formula; space group; case; theory; result
lithium copper zirconium telluride LiCu3ZrTe4; P-43m, cubic; +3.6% shear strain between [001] and [110]; LAK; "onset of strong absorption (10 per μm) 2.209 eV; reflectance at 589 nm 34.36 %; refractive index at 589 nm 3.819; extinction coefficient at 589 nm 0.226; refractive index at 193 nm 2.204; extinction coefficient at 193 nm 1.782"
rubidium gold tin germanide Rb2Au6SnGe; R3m, rhombohedral; -; DFT-r2SCAN; "onset of strong absorption (10 per μm) 0.912 eV; reflectance at 589 nm 43.87 %; refractive index at 589 nm 2.900; extinction coefficient at 589 nm 2.336; extinction coefficient at 193 nm 1.416"
Rb2GeClBr3; Immm, orthorhombic; on the lattice of Cs2GeClBr3; DFT-r2SCAN; "onset of strong absorption (10 per μm) 2.001 eV; refractive index at 589 nm 2.233; refractive index at 193 nm 1.484; extinction coefficient at 193 nm 0.479"
cubic perovskite LaInO3; -; -; DFT-PBEsol; "onset of strong absorption (10 per μm) 3.339 eV; reflectance at 589 nm 18.85 %; refractive index at 589 nm 2.534; extinction coefficient at 589 nm 0.003; refractive index at 193 nm 2.118; extinction coefficient at 193 nm 1.471"
ordered KTe0.75Se0.25; Pm, monoclinic; -; Hartree-Fock; "onset of strong absorption (10 per μm) 7.869 eV; reflectance at 589 nm 8.296 %; refractive index at 589 nm 1.809; extinction coefficient at 589 nm 0.000; refractive index at 193 nm 2.130; extinction coefficient at 193 nm 0.000"
Ga4PAsSb2; Amm2, orthorhombic; at 0.5 GPa; sX-LDA; "onset of strong absorption (10 per μm) 1.797 eV; reflectance at 589 nm 38.62 %; refractive index at 589 nm 4.116; extinction coefficient at 589 nm 0.806; refractive index at 193 nm 1.140; extinction coefficient at 193 nm 2.551"
InGa4AlN6; P3; -1.5% uniaxial strain along [0001], other dimensions held; DFT-HSE06; "onset of strong absorption (10 per μm) 4.234 eV; reflectance at 589 nm 15.13 %; refractive index at 589 nm 2.273; extinction coefficient at 589 nm 0.000; refractive index at 193 nm 2.774; extinction coefficient at 193 nm 0.748"
Ga6N5P; R3, rhombohedral; -; TASK; "onset of strong absorption (10 per μm) 4.303 eV; reflectance at 589 nm 18.33 %; refractive index at 589 nm 2.498; extinction coefficient at 589 nm 0.003; refractive index at 193 nm 2.720; extinction coefficient at 193 nm 1.277"